MgTiRhAl in F-43m | r2SCAN | wavenumber of the lowest-lying optical phonon at the Brillouin zone centre (negative if imaginary) 182.1 cm-1 | average lattice thermal conductivity at 300 K 11.85 W m-1 K-1 | isotropic average of the lattice thermal conductivity tensor at 300 K in the absence of isotopic disorder 12.02 W m-1 K-1
CuO (cupric oxide) in P42/mmc, -2.4% uniaxial strain along [100], other dimensions held | r2SCAN | wavenumber of the lowest-lying optical phonon at the Brillouin zone centre (negative if imaginary) 173.2 cm-1
AuIrO2 in P63/mmc | HSE06 | wavenumber of the lowest-lying optical phonon at the Brillouin zone centre (negative if imaginary) 37.22 cm-1
ScHfAg4 in P4/mmm | HSE06 | wavenumber of the lowest-lying optical phonon at the Brillouin zone centre (negative if imaginary) 84.64 cm-1